Computed values

- Zr₂Nb₂Mn₃Fe₃Si₂ (P6̄m2): r²SCAN volume of the conventional unit cell 172.3 Å³, number of atoms in the cell 12, volume per atom 14.36 Å³
- Ba₂U₃S₉ (C2/c): r2SCAN+rVV10 unit cell volume (Z = 4) 1574 Å³
- Na₂PdF₆ (P321): r²SCAN unit cell volume 377.5 Å³, number of formula units Z 3
- rhombohedral BiAlO₃ (R3c): r²SCAN unit cell volume (hexagonal axes) 333.9 Å³, number of formula units Z 6
- NiF4 (Cmce): r2SCAN+U volume of the conventional unit cell 228.2 Å³, number of formula units Z 4, volume per atom 11.41 Å³
- La₆CoSn₂ (P6̄2m): r²SCAN cell volume (Z = 1) 277.6 Å³
- YTl₂InCl₆ (R3): rev-vdW-DF2 (remark: doubtful: it relaxed to a cell whose proportions differ from the given one's by over 8%) unit-cell volume (hexagonal axes) 952.8 Å³, number of formula units Z 3
- FeVO₃(OH) (Cc): r2SCAN+U cell volume V (Z = 4) 253.4 Å³
- BaCaAl₄Se₄Te₄ (C222): HSE06 cell volume V (28 atoms) 865.5 Å³
- SrCu₈Zn₄ (I4/mmm): r²SCAN cell volume V 369.2 Å³, number of formula units Z 2, volume per atom 14.20 Å³
- Mn₃Fe₄ (C2/m): MEAM (force field) volume of the unit cell 167.6 Å³, number of formula units Z 2, volume per atom 11.97 Å³
- MnAuCuAl (F-43m): PBEsol unit cell volume 226.0 Å³, number of atoms in the cell 16
- Cs₂PdBr₂F₄ (I4/mmm): r2SCAN+rVV10 cell volume 408.6 Å³, number of atoms in the cell 18
- Ca₂UF₈ (I4/mmm): r2SCAN+U volume of the unit cell (22 atoms) 332.2 Å³
- Ni₂PtB₃ (C2/m): PBEsol unit-cell volume (Z = 4) 228.8 Å³, volume per atom 9.533 Å³
- ScVGe₄ (F222): PET-OMat-S (machine-learned potential) unit-cell volume (24 atoms) 399.1 Å³